Computed values

PBEsol predicts that FeSe2 [Pnnm] (on the lattice of FeTe2) has a spin polarisation near the Fermi level of -53.56 % and a largest spin moment on one atom of 1.937 μB.